Calculated properties

Formula	Symmetry	Theory	Result
Ga1 Ho2 Ru1	#123	PBEsol, harmonic	upper edge of the PBEsol phonon spectrum 178 cm^-1; most negative phonon frequency (PBEsol, 0 if no imaginary modes) 0 cm^-1; PBEsol frequency of the lowest zone-center optical mode (imaginary given as negative) 79 cm^-1; average Ru vibrational frequency (PBEsol) 124 cm^-1; DFT-PBEsol per-axis ⟨u²⟩^(1/2) of Ru at T = 298 K 0.084 angstrom; DFT-PBEsol per-axis ⟨u²⟩^(1/2) of Ru at T = 0 K 0.0385 angstrom
Li3 Sb2 Sm1	#164	PBEsol, harmonic	upper edge of the PBEsol phonon spectrum 408 cm^-1; most negative phonon frequency (PBEsol, 0 if no imaginary modes) 0 cm^-1; PBEsol frequency of the lowest zone-center optical mode (imaginary given as negative) 93 cm^-1; average Sb vibrational frequency (PBEsol) 104 cm^-1; DFT-PBEsol per-axis ⟨u²⟩^(1/2) of Sb at T = 298 K 0.091 angstrom; DFT-PBEsol per-axis ⟨u²⟩^(1/2) of Sb at T = 0 K 0.0389 angstrom
T′-samarium copper oxide	-	PBEsol, harmonic	upper edge of the PBEsol phonon spectrum 599 cm^-1; most negative phonon frequency (PBEsol, 0 if no imaginary modes) 0 cm^-1; PBEsol frequency of the lowest zone-center optical mode (imaginary given as negative) 114 cm^-1
DyPdSn	Pnma	PBEsol, harmonic	upper edge of the PBEsol phonon spectrum 202 cm^-1; most negative phonon frequency (PBEsol, 0 if no imaginary modes) 0 cm^-1; PBEsol frequency of the lowest zone-center optical mode (imaginary given as negative) 55 cm^-1; average Sn vibrational frequency (PBEsol) 133 cm^-1; DFT-PBEsol per-axis ⟨u²⟩^(1/2) of Sn at T = 298 K 0.088 angstrom; DFT-PBEsol per-axis ⟨u²⟩^(1/2) of Sn at T = 0 K 0.0369 angstrom